Computed values

orthorhombic CsPaTeO₆ [Imma, no. 74] by DFT-r2SCAN => computed least direct gap with spin-orbit coupling 2.71 eV
orthorhombic YbIrSb [Pnma, no. 62], 121Sb Mössbauer effect by DFT-r2SCAN => isomer shift against InSb (Sb) 2.36 mm/s, quadrupole coupling (Sb) -4.39 mm/s, field gradient Vzz (Sb) 10.0 ×10²¹ V/m², field gradient's asymmetry (Sb) 0.06
W2FePt [I4/mmm] by DFT-r2SCAN => mean Bader basin volume (W) 14.5 Å³, mean Bader basin volume (Fe) 10.8 Å³, mean Bader basin volume (Pt) 18.4 Å³
D03 FeCo₃ by DFT-PBEsol => plasma energy (carriers by spin, majority) 5.5 eV, states at Fermi level (carriers by spin, majority) 0.15 per eV per atom, electron phonon coupling lambda (carriers by spin, majority) 0.12, transport electron phonon coupling (carriers by spin, majority) 0.11, plasma energy (carriers by spin, minority) 4.4 eV, states at Fermi level (carriers by spin, minority) 1.20 per eV per atom
orthorhombic ordered CdSe₀.₇₅S₀.₂₅ [Pmn2₁, no. 31], temperature: 300, mass of: S, mass: 79.0 by Boltzmann equation in r2SCAN+rVV10, with S's mass set to 79 => share of the lattice thermal conductivity that is tunnelling between modes at 300 K by the Boltzmann equation in r2SCAN, with one element's mass changed 4.00 %, share of the heat-carrying phonons' scattering that is by four-phonon collisions at 300 K by the Boltzmann equation in r2SCAN, with one element's mass changed 38.0 %, free path beyond which half of the heat is carried at 300 K by the Boltzmann equation in r2SCAN, with one element's mass changed 104.1 nm, lattice thermal conductivity along a at 300 K by the Boltzmann equation in r2SCAN, with one element's mass changed 4.46 W/(m K), lattice thermal conductivity along b at 300 K by the Boltzmann equation in r2SCAN, with one element's mass changed 4.74 W/(m K), lattice thermal conductivity along c at 300 K by the Boltzmann equation in r2SCAN, with one element's mass changed 4.98 W/(m K)
triclinic Pt₃P₇ [P1, no. 1] by r2SCAN+rVV10 => magnetic moment 0.00 μB/atom
monoclinic manganese tungsten oxide [P2/c, no. 13], at 300 kelvin by r2SCAN+U => lattice thermal conductivity (a) 5.1 W/(m K), lattice thermal conductivity (b) 3.6 W/(m K), lattice thermal conductivity (c) 7.7 W/(m K)
monoclinic NaLiGaBr₃ [P2₁/m, no. 11] by r2SCAN with spin–orbit coupling => valence spin splitting 0.00 meV, valence spin splitting coefficient α 0.00 eV Å, conduction spin splitting 0.00 meV, conduction spin splitting coefficient α 0.00 eV Å
orthorhombic yttrium monoaluminate [Pnma, no. 62], -1.2% strain applied along the [100] axis by DFT-r2SCAN => longest distance from Y to its first shell of neighbours 2.596 Å, mean transverse strain 0.314 %
monoclinic Ca₃Y₂Sb₃O₁₄ [C2/m, no. 12] by DFT-r2SCAN => electrons per atom (filled shells, O 2p) 5.1, band centre from the Fermi level (filled shells, O 2p) -1.88 eV
monoclinic Li₂TbSbSe₄ [P2/m, no. 10] by DFT-r2SCAN => formation energy -1.33 eV/atom
triclinic C₂₀H₂₄N₆NiO₄ [P1̄, no. 2] by r2SCAN+rVV10 => elastic constant (C44) 4.9 GPa, elastic constant (C55) 10.9 GPa, elastic constant (C66) 6.1 GPa, elastic constant (C14) 1.0 GPa, elastic constant (C15) 1.4 GPa, elastic constant (C16) -1.3 GPa
orthorhombic Y₂PdCuGa₄ [Amm2, no. 38] by DFT-r2SCAN => interband ε2 (0.5 eV) 40, interband ε2 (0.75 eV) 30, interband ε2 (1 eV) 41, interband ε2 (1.25 eV) 31, interband ε2 (1.5 eV) 28, interband ε2 (2 eV) 22
Ag2ThI6 [C2/m] by r2SCAN+rVV10 => formation energy -0.89 eV/atom
monoclinic Zn₃Te₂Se [Cc, no. 9], at 300 kelvin by r2SCAN+rVV10 => lattice thermal conductivity (a) 11 W/(m K), lattice thermal conductivity (b) 10 W/(m K), lattice thermal conductivity (c) 11 W/(m K)
ScInS3 [Cmc21] by r2SCAN+rVV10 => volume 23.3 Å³/atom